First-principles data

Calculations on cubic BaSnO₃ in Pm-3m, No. 221 with rVV10 yield a cell volume of 73.60 Å³ and a number of atoms in the cell of 5.

With r2SCAN, we obtain for RuGa2 in Fddd a cell volume (Z = 8) of 336.0 Å³ and a volume per atom of 14.00 Å³.